First-principles data

r2SCAN+rVV10 predicts that HgCd3In8Se16 (space group P-42m) has a magnetic moment of 0.00 μB/formula unit.